{"formula": "AgGaSeS", "sg": "No. 9", "xc": "derived from AMSET without the carriers' screening of phonons (r²SCAN's bands fitted to HSE06's, with spin-orbit coupling), and from the phonons' Boltzmann equation (r²SCAN+rVV10)", "maximum n-type thermoelectric figure of merit at 600 K (κ_L scaled from 300 K)": 0.6}